SrAu$_4$Ga$_8$Si (space group P4mm) was studied in DFT (r2SCAN), where its reflectivity at 450 nm equals 65 %, its reflectivity at 550 nm equals 60 %, its reflectivity at 633 nm equals 59 % and its reflectivity at 650 nm equals 59 %.